- tetragonal Rh$_{4}$Ir$_{4}$Pt (#139): DFT-r2SCAN resistivity–mean free path product along the worst axis 5.11 ×10⁻¹⁶ Ω m²
- Ca5Pt4Ag (P4/mmm): DFT-r2SCAN modulus of rigidity 31.4 GPa, Young's modulus 81.6 GPa, Poisson ratio 0.30, volumetric mass density 8.36 g/cc, hydrostatic bulk modulus 67.1 GPa, elastic anisotropy (universal index) 0.07
- tetragonal CsAg$_{5}$Te$_{3}$ (#136), Ag-site Nd, on the 4g position, fractional coordinates 0.18, 0.82, 0: DD-RSH-CAM (remark: further charges may be stable; 4f levels left out) (+1/+2) thermodynamic transition level above the valence band edge 0.63 eV, (+1/+2) thermodynamic transition level below the conduction band edge 0.05 eV, (0/+1) thermodynamic transition level above the valence band edge 0.67 eV, (0/+1) thermodynamic transition level below the conduction band edge 0.01 eV
- cubic ZnS(110)/cubic Si(110) interface, coincidence cell 2: r2SCAN+rVV10 with dielectric-dependent hybrid r2SCAN band edges (remark: this method missed its lab check) valence-band offset (ZnS minus Si) -2.07 eV, conduction-band offset (ZnS minus Si) 0.78 eV [experiment: the interface of Si with ZnS: valence band offset 0.7 eV (in size, (111) face)]
- Ba4Zn2Si21 (Ama2): DFT-r2SCAN DOS(E$_{F}$) 0.46 per eV per atom
- CuMgPdO4 (Imma): r2SCAN+U total magnetic moment per atom 0.00 μ_B/atom
- triclinic CaGeO$_{3}$ (#2): DFT-r2SCAN convex hull distance ΔE$_{hull}$ 21 meV per atom, cohesive energy of the solid 5.41 eV/atom, volumetric mass density 3.96 g/cc [experiment: density 3.75 g/cm³ (wollastonite type)]
- monoclinic In$_{4}$Ga$_{3}$Sn$_{2}$ (#15): DFT-r2SCAN average Bader volume of In 25.7 Å³, average Bader volume of Ga 20.6 Å³, average Bader volume of Sn 28.0 Å³